Calculated properties

| Compound | Symmetry | Case | Functional | Remark | Result | lab value |
|---|---|---|---|---|---|---|
| MgKSb | P4/nmm | - | PBEsol | - | entropy at 298.15 K 118.05 J/(mol K) | - |
| Fe$_{2}$Ce$_{2}$O$_{3}$S$_{2}$ | I4/mmm | - | r2SCAN | - | energy above the ground-state hull 67 meV per atom; crystal binding energy relative to isolated atoms 5.83 eV/atom; DOS(E$_{F}$) 0.67 per eV per atom; unenhanced Sommerfeld coefficient γ 14.22 mJ/(mol K²); density ρ 6.05 g/cm3 | - |
| CoNiMn2 | P-6m2 | - | PBEsol+DMFT | - | Sommerfeld coefficient 27.608 mJ/(mol K²) | - |
| RhCu4Ag4 | I4/mmm | - | PBEsol+DMFT | - | Sommerfeld coefficient 8.631 mJ/(mol K²) | - |
| Ba3Nb16O23 | Cmmm | - | r2SCAN | - | energy above the ground-state hull 0.0 meV per atom; crystal binding energy relative to isolated atoms 6.78 eV/atom; DOS(E$_{F}$) 0.17 per eV per atom; unenhanced Sommerfeld coefficient γ 16.4 mJ/(mol K²); density ρ 6.90 g/cm3 | - |
| Cu$_{11}$Sb$_{3}$ with platinum occupying 2 out of 22 copper sites | - | - | r2SCAN | it fails the test of stability | reaction volume change ΔV/V$_{0}$ (elements → compound) -11.21 %; energy of formation ΔE$_{f}$ 0.0252 eV/atom; energy relative to competing phases 0.1389 eV/atom | - |
| rock-salt TiC | Fm-3m | - | PBEsol, harmonic, at constant volume | - | PBEsol harmonic phonon heat capacity C$_{V}$ at 298 K 33.6 J/(mol K) | heat capacity 32.6 J/(mol K) (cubic, ceramic, 293 K) |
| PbMgP$_{2}$ | I-42d | - | PET-OMAD-S (machine-learned potential) | - | min. optical phonon freq. at Γ (imag. as negative) 56.48 cm^-1; directionally averaged linear coefficient of thermal expansion (CTE) at 300 K 3.123 ppm/K; average Grüneisen parameter at 300 K 0.334; isobaric heat capacity at 300 K 90.64 J/(mol K); entropy at 298.15 K 130.24 J/(mol K) | - |
| GaIrCeH | P4/nmm | - | r2SCAN | - | energy above the ground-state hull 33 meV per atom; crystal binding energy relative to isolated atoms 4.82 eV/atom; DOS(E$_{F}$) 0.65 per eV per atom; unenhanced Sommerfeld coefficient γ 6.16 mJ/(mol K²); density ρ 10.28 g/cm3; energy of formation including the spin-orbit interaction -0.744 eV/atom | - |
| AgPd$_{3}$ | Cmmm | - | PBEsol+DMFT | - | Sommerfeld coefficient 13.068 mJ/(mol K²) | - |
| Nb$_{2}$NiO$_{6}$ | P321 | - | r2SCAN+U | - | phonon contribution to the entropy (T = 50 K) 6.3 J/(mol K); phonon contribution to the entropy (T = 100 K) 31.5 J/(mol K); phonon contribution to the entropy (T = 200 K) 97.2 J/(mol K); phonon contribution to the entropy (T = 298 K) 157.5 J/(mol K); phonon contribution to the entropy (T = 600 K) 290.7 J/(mol K); phonon contribution to the entropy (T = 1000 K) 399.6 J/(mol K) | - |
| MoHfSi | Pnma | - | r2SCAN | - | phonon contribution to the entropy (T = 50 K) 5.4 J/(mol K); phonon contribution to the entropy (T = 100 K) 22.5 J/(mol K); phonon contribution to the entropy (T = 200 K) 56.1 J/(mol K); phonon contribution to the entropy (T = 298 K) 81.3 J/(mol K); phonon contribution to the entropy (T = 600 K) 130.5 J/(mol K); phonon contribution to the entropy (T = 1000 K) 168.0 J/(mol K) | - |
| MgGd$_{2}$Ge$_{2}$ | P4/mbm | - | r2SCAN | - | energy above the ground-state hull 0.0 meV per atom; crystal binding energy relative to isolated atoms 4.34 eV/atom; DOS(E$_{F}$) 0.21 per eV per atom; unenhanced Sommerfeld coefficient γ 2.40 mJ/(mol K²); density ρ 7.01 g/cm3 | - |
| Cs$_{3}$SbSe$_{3}$ | P2$_{1}$3 | - | r2SCAN+rVV10 | - | Cv (T = 50 K) 112.7 J/(mol K); Cv (T = 100 K) 149.1 J/(mol K); Cv (T = 200 K) 167.3 J/(mol K); Cv (T = 298 K) 170.8 J/(mol K); Cv (T = 600 K) 173.6 J/(mol K); Cv (T = 1000 K) 174.3 J/(mol K) | - |
| Cu$_{7}$Si | Fm-3m | - | r2SCAN | - | energy above the ground-state hull 12 meV per atom; crystal binding energy relative to isolated atoms 4.03 eV/atom; DOS(E$_{F}$) 0.23 per eV per atom; unenhanced Sommerfeld coefficient γ 4.32 mJ/(mol K²); density ρ 8.53 g/cm3 | - |
| AlIrSc$_{4}$ | F-43m | - | r2SCAN | - | energy above the ground-state hull 18 meV per atom; crystal binding energy relative to isolated atoms 5.09 eV/atom; DOS(E$_{F}$) 0.57 per eV per atom; unenhanced Sommerfeld coefficient γ 8.10 mJ/(mol K²); density ρ 5.26 g/cm3; energy of formation including the spin-orbit interaction -0.615 eV/atom | - |
| α-ThCl$_{4}$ | - | - | r2SCAN+rVV10 | - | phonon contribution to the entropy (T = 50 K) 22.5 J/(mol K); phonon contribution to the entropy (T = 100 K) 63.0 J/(mol K); phonon contribution to the entropy (T = 200 K) 130.0 J/(mol K); phonon contribution to the entropy (T = 298 K) 175.0 J/(mol K); phonon contribution to the entropy (T = 600 K) 259.5 J/(mol K); phonon contribution to the entropy (T = 1000 K) 323.0 J/(mol K) | - |
| (0 0 1) Ti$_{6}$C$_{2}$O surface | P4$_{2}$/mnm | film thickness 9.2 Å | PBEsol+DMFT | - | Sommerfeld coefficient 20.349 mJ/(mol K²) | - |
| V$_{5}$ZrN$_{6}$ | P-3m1 | in the ZrTi$_{5}$N$_{6}$ lattice | PBEsol+DMFT | - | Sommerfeld coefficient 43.27 mJ/(mol K²) | - |
| Na2UO2Se2 | C2/m | - | r2SCAN | - | Cv (T = 50 K) 58.1 J/(mol K); Cv (T = 100 K) 109.9 J/(mol K); Cv (T = 200 K) 144.2 J/(mol K); Cv (T = 298 K) 156.8 J/(mol K); Cv (T = 600 K) 168.7 J/(mol K); Cv (T = 1000 K) 172.2 J/(mol K) | - |
| W$_{3}$V$_{2}$Ti$_{2}$ | R-3m | - | PBEsol+DMFT | - | Sommerfeld coefficient 31.423 mJ/(mol K²) | - |
| Cu$_{5}$Pt$_{6}$Ni | P2/m | - | r2SCAN | - | energy above the ground-state hull 26 meV per atom; crystal binding energy relative to isolated atoms 5.00 eV/atom; DOS(E$_{F}$) 0.66 per eV per atom; unenhanced Sommerfeld coefficient γ 18.7 mJ/(mol K²); density ρ 15.95 g/cm3; energy of formation including the spin-orbit interaction -0.136 eV/atom | - |
| Zn$_{4}$ScY$_{3}$ | R-3m | - | r2SCAN | - | energy above the ground-state hull 15 meV per atom; crystal binding energy relative to isolated atoms 3.16 eV/atom; DOS(E$_{F}$) 0.89 per eV per atom; unenhanced Sommerfeld coefficient γ 16.72 mJ/(mol K²); density ρ 5.49 g/cm3 | - |
| Ni$_{3}$Co$_{5}$ | I-4m2 | - | r2SCAN | - | energy above the ground-state hull 16 meV per atom; crystal binding energy relative to isolated atoms 4.71 eV/atom; DOS(E$_{F}$) 0.73 per eV per atom; unenhanced Sommerfeld coefficient γ 13.76 mJ/(mol K²); density ρ 9.18 g/cm3 | - |
| BiSnRb$_{3}$Sb$_{2}$ | Cm | - | r2SCAN+rVV10 | - | energy above the ground-state hull 28 meV per atom; crystal binding energy relative to isolated atoms 2.47 eV/atom; DOS(E$_{F}$) 0.03 per eV per atom; unenhanced Sommerfeld coefficient γ 0.49 mJ/(mol K²); density ρ 4.76 g/cm3; energy of formation including the spin-orbit interaction -0.456 eV/atom | - |
| BiAg$_{2}$Cl$_{6}$ | P4$_{2}$/mnm | - | r2SCAN+rVV10 | - | energy above the ground-state hull 29 meV per atom; crystal binding energy relative to isolated atoms 2.73 eV/atom; DOS(E$_{F}$) 0.47 per eV per atom; unenhanced Sommerfeld coefficient γ 9.99 mJ/(mol K²); density ρ 4.53 g/cm3; energy of formation including the spin-orbit interaction -0.825 eV/atom | - |
| La8CuGe5 | I-4 | - | r2SCAN | - | energy above the ground-state hull 42 meV per atom; crystal binding energy relative to isolated atoms 4.70 eV/atom; DOS(E$_{F}$) 0.68 per eV per atom; unenhanced Sommerfeld coefficient γ 22.3 mJ/(mol K²); density ρ 6.25 g/cm3 | - |
| AlMnRu$_{2}$ | P4/mmm | - | r2SCAN | - | energy above the ground-state hull 35 meV per atom; crystal binding energy relative to isolated atoms 5.31 eV/atom; DOS(E$_{F}$) 0.51 per eV per atom; unenhanced Sommerfeld coefficient γ 4.84 mJ/(mol K²); density ρ 8.93 g/cm3 | - |
| Co$_{5}$Mg | P-62m | in the MgRh$_{5}$ lattice | PBEsol+DMFT | doubtful: a control may not isolate what it is meant to, or may not be quite as described | Sommerfeld coefficient 223.20 mJ/(mol K²) | - |
| Cd2SeS | P3m1 | - | r2SCAN+rVV10 | - | phonon contribution to the entropy (T = 50 K) 30.8 J/(mol K); phonon contribution to the entropy (T = 100 K) 67.6 J/(mol K); phonon contribution to the entropy (T = 200 K) 122.8 J/(mol K); phonon contribution to the entropy (T = 298 K) 159.2 J/(mol K); phonon contribution to the entropy (T = 600 K) 226.8 J/(mol K); phonon contribution to the entropy (T = 1000 K) 277.6 J/(mol K) | - |
| Nb$_{3}$HfO$_{8}$ | R-3m | - | PBEsol+DMFT | - | Sommerfeld coefficient 54.16 mJ/(mol K²) | - |
| amorphous 32.8MgO–32.8ZnO–13Ga$_{2}$O$_{3}$–21.5HfO$_{2}$ (mol%) | - | - | r2SCAN+rVV10 | a learned potential made the glass | S$_{vib}$(300 K) 2.42 k_B per atom; vibrational zero-point energy 66.7 meV per atom | - |